Calculated properties

crystal	space group	theory	result
Y5SbTe4	I4/m, tetragonal	r2SCAN+rVV10	volume of the conventional unit cell (Z = 2) 581.2 Å³; volume per atom 29.06 Å³
Si2OCl6	P2_1/c, monoclinic	r2SCAN+rVV10	volume of the conventional unit cell 952.6 Å³; number of atoms in the cell 36; volume per atom 26.46 Å³
PbSi6C3Ge4	R3m, rhombohedral	PBEsol	volume of the unit cell (hexagonal axes) 729.6 Å³; number of atoms in the cell 42
Bi2VSbO8	I-4	AM05+U	unit-cell volume 316.6 Å³; number of atoms in the cell 24
NbRhIrPt	Pmmm, orthorhombic	r2SCAN	volume of the unit cell 59.76 Å³; number of formula units Z 1; volume per atom 14.94 Å³
PbGa2Br8	C2/m	rev-vdW-DF2	unit cell volume (Z = 2) 763.0 Å³
MgGaAl4	Cmmm, orthorhombic	r2SCAN	cell volume V 202.6 Å³; number of atoms in the cell 12
Li2CdSiS2Se2	Pc, monoclinic	SevenNet-l3i5 (machine-learned potential)	volume of the conventional unit cell (Z = 2) 365.6 Å³